Simulation summary

r2SCAN+rVV10 gives Pm-3m TiIr3(100) on top of Pm-3m BaMoO3(100) a work of separation per unit area of 4.25 J/m2, a minimum atom–atom distance between film and substrate of 2.02 Å and a work function of TiIr3 minus that of BaMoO3 of 1.70 eV. r2SCAN+rVV10 predicts that Fm-3m LiI(100) on P4/nmm SnO(001) has a work of separation per unit area of 0.179 J/m2, a minimum atom–atom distance between film and substrate of 3.87 Å and a dipole potential step across the interface of -0.160 eV. r2SCAN+rVV10 gives P-3m1 SrZn2As2(0001) on top of Fm-3m PbS(111) a work of separation per unit area of 0.57 J/m2, a minimum atom–atom distance between film and substrate of 2.42 Å and a dipole potential step across the interface of 0.54 eV. r2SCAN+rVV10 gives the interface between CoAl(110) and TaC(001) an interface separation energy of 2.85 J/m2, a W_adh (upper limit 2 × metal surface energy) of 2.85 J/m2, a contact angle (CA) of 86 ° and an equilibrium interfacial distance d_0 of 2.04 Å. r2SCAN+rVV10 predicts that P4/mmm MnGa(001) on P-3m1 NiTe2(0001) has a work of separation per unit area of 1.78 J/m2 and a minimum atom–atom distance between film and substrate of 2.58 Å. r2SCAN+rVV10 gives R-3m Sr2NI(10-11) on top of Pna21 ZnCl2(110) a work of separation per unit area of 0.55 J/m2, a minimum atom–atom distance between film and substrate of 2.51 Å and a dipole potential step across the interface of -0.74 eV. r2SCAN+rVV10 predicts that R-3m Sb(0001) on top of R-3m Bi2Te3(0001) (remark: this method failed a lab check: work of separation) has a work of separation per unit area of 0.412 J/m2. r2SCAN+rVV10 predicts that P63/mcm Ti5Si3(0001) on top of Fm-3m PbSe(111) (remark: this method failed a lab check: work of separation) has a work of separation per unit area of 1.90 J/m2. r2SCAN+rVV10 predicts that Pnnm FeAs2(010) on top of P21/m ZrSe3(001) has a work of separation per unit area of 0.202 J/m2, a minimum atom–atom distance between film and substrate of 2.58 Å and a dipole potential step across the interface of 0.101 eV. r2SCAN+rVV10 predicts that Fm-3m ZrN(100) on top of P-6m2 TaN(10-10) has a work of separation per unit area of 2.13 J/m2, a minimum atom–atom distance between film and substrate of 2.29 Å and a work function of ZrN minus that of TaN of -3.26 eV. r2SCAN+rVV10 gives Fm-3m SnF3(111) on top of P21/c Ba2TiO4(010) a work of separation per unit area of 1.21 J/m2, a minimum atom–atom distance between film and substrate of 2.08 Å and a dipole potential step across the interface of 1.76 eV. r2SCAN+rVV10 gives Fm-3m Pt(100) on top of P4/nmm PrSF(001) (remark: this method failed a lab check: work of separation) a work of separation per unit area of 2.29 J/m2. r2SCAN+rVV10 predicts that Im-3m K(110) on I4/m Nb21S8(110) has a work of separation per unit area of 0.79 J/m2, a minimum atom–atom distance between film and substrate of 3.01 Å and a work function of K minus that of Nb21S8 of -1.31 eV. r2SCAN+rVV10 gives Cmce LaOS(110) on top of R-3m LiRhO2(10-14) a work of separation per unit area of 1.33 J/m2, a minimum atom–atom distance between film and substrate of 2.22 Å and a dipole potential step across the interface of -0.683 eV. r2SCAN+rVV10 gives I4/mmm MoSi2(110) on top of R-3m TlBiS2(10-14), fit 2 (remark: this method failed a lab check: work of separation) a work of separation per unit area of 1.16 J/m2. r2SCAN+rVV10 gives Pm-3m AuZn(110) on top of P21/m HfSe3(001) (remark: this method failed a lab check: work of separation) a work of separation per unit area of 0.715 J/m2.